Q: What does r2SCAN give for PbNi2Ho2 (space group #65)?
A: The resistivity times mean free path along worst axis is 29.9 ×10⁻¹⁶ Ω m².

Task: estimate the r2SCAN+U result for Ba3Mn2ScO9 (space group P-3m1).
Answer: quadrupole coupling size (Sc) 1.02 MHz and highest NQR line (Sc) 0.218 MHz

Q: What does vdW-DF2 give for LiNO3 (space group R-3c)?
A: The lowest optical phonon at the zone centre (negative if imaginary) is 142.7 cm⁻¹.

Q: What does PET-OMAD-S (machine-learned potential) give for IrPd (space group P-6m2)?
A: The elastic constant C44 is 61.63 GPa, the Poisson's ratio (Hill average) is 0.351, the longitudinal speed of sound in a polycrystal is 4.858 km/s, the transverse speed of sound in a polycrystal is 2.326 km/s and the elastic Debye temperature is 321.1 K.

Task: estimate the r2SCAN result for CuMgF5 (space group C2/c).
Answer: shear modulus 34.3 GPa, Young's modulus 91.2 GPa, Poisson ratio 0.33, density 3.75 g/cm³, hydrostatic bulk modulus 89.7 GPa and universal anisotropy index 6.4

Q: What does r2SCAN give for Ru2Si on AlGaN2(000-1)?
A: The interface energy is 2.33 J/m².

Task: estimate the r2SCAN result for AuCe2P3 (space group #62).
Answer: calculated band gap with spin-orbit coupling 0.00 eV

Q: What does r2SCAN give for the (201) surface of Sc4SeS5 (space group C2/m) (ending in half a plane of Se over S)?
A: The tensile surface stress averaged over directions is -0.3 N/m.

Q: What does r2SCAN+SOC give for AgSbS (space group #62) (remark: The undoped crystal's own electrons and holes change the coefficient by 10 μV/K or more up to 10¹⁸ per cm³ at 300 K, up to 10¹⁹ at 600 K and up to 10²⁰ at 900 K, and the second set's often at heavier doping and lower temperature too. Those values, of which some even have their sign reversed, hang on the gap, and on giving electrons and holes the same relaxation time. r2SCAN usually makes a gap too narrow)?
A: The undoped Seebeck coefficient (600 K) is -61 μV/K and the undoped Seebeck coefficient (900 K) is -65 μV/K.

Task: estimate the HSE06+SOC result for electrons in BaSrZn2O2Te2 (space group P3m1).
Answer: Seebeck coefficient at 300 K (doping 1e+18 per cm³) -300 μV/K, Seebeck coefficient at 300 K (doping 1e+19 per cm³) -125 μV/K and Seebeck coefficient at 300 K (doping 1e+20 per cm³) -61 μV/K

Q: What does r2SCAN give for Na2NbS3 (space group P-1)?
A: The mean Bader charge (Na) is 0.86 e, the mean Bader charge (Nb) is 1.86 e and the mean Bader charge (S) is -1.19 e.

Q: What does r2SCAN+rVV10 give for Cs2LiRuCl6 (space group P-3m1)?
A: The vibrational free energy (50 K) is 29 meV/atom, the vibrational free energy (100 K) is 23 meV/atom, the vibrational free energy (200 K) is 0.0 meV/atom, the vibrational free energy (298 K) is -33 meV/atom, the vibrational free energy (600 K) is -179 meV/atom and the vibrational free energy (1000 K) is -432 meV/atom.